Calculated properties

When tetragonal Th2Si [I4/mcm] is calculated with r²SCAN, the minimum matching area A_min on diamond(001) for a misfit tolerance of 2% is 108 Å² and the ε_misfit (best simple match on diamond(001)) is 16.1 %.